Calculations on InSe3 (P1) with HSE06 + SOC yield a undoped Seebeck coefficient (best conducting, 900 K) of -516 μV/K, a undoped Seebeck coefficient (second, 900 K) of -610 μV/K and a undoped Seebeck coefficient (third, 900 K) of 39 μV/K.

Calculations on the Ta2N(10-10) [P-31m]/AgYTe2(001) [P-42_1m] interface with r2SCAN+rVV10 (remark: this method failed a lab check: work of separation) yield a work of separation of 2.03 J/m².

With DFT-r2SCAN, we obtain for Ge2NbSc2 (P4/mbm) a quadrupole coupling size (Nb) of 58.6 MHz, a highest NQR line (Nb) of 9.77 MHz, a field gradient Vzz (Ge) of 7.31 ×10²¹ V/m², a field gradient's asymmetry (Ge) of 0.91, a quadrupole coupling size (Ge) of 34.6 MHz and a highest NQR line (Ge) of 5.36 MHz.

Calculations on BaNi3Sr (P3m1) with r2SCAN+rVV10 yield an interband ε2 (3 eV) of 7.7 and an interband ε2 (5 eV) of 3.1.